- CaLaGe (space group P6̄2m): DFT (r2SCAN) states at the Fermi level 0.21 per eV per atom
- La₂IrSi (space group Amm2): DFT (r2SCAN) states at the Fermi level 0.85 per eV per atom
- Ta3NiB7 (space group Cmcm): DFT (r2SCAN) states at the Fermi level 0.30 per eV per atom
- Ti₅Co₄Au (space group P4/mmm): DFT (r2SCAN) states at the Fermi level 0.64 per eV per atom
- Nb6RhZn (space group I4/mmm): DFT (r2SCAN) states at the Fermi level 0.72 per eV per atom
- La₄Ni₂InGe₄ (space group C2/m): DFT (r2SCAN) states at the Fermi level 0.42 per eV per atom
- Pd₁₃Sb₂ (space group P1̄): DFT (r2SCAN) states at the Fermi level 0.59 per eV per atom
- TmRuB₂ (space group Pnma): DFT (r2SCAN) states at the Fermi level 0.59 per eV per atom
- Ac₂HgO₂ (space group I4/mmm): r2SCAN+rVV10 states at the Fermi level 0.47 per eV per atom
- HgIn₈ (space group I4/mmm): DFT (r2SCAN) states at the Fermi level 0.43 per eV per atom
- Ag₃FeBr₂F₆ (space group C2): r2SCAN+U states at the Fermi level 0.36 per eV per atom
- Sr₈AgZn₂ (space group Cm): DFT (r2SCAN) states at the Fermi level 0.80 per eV per atom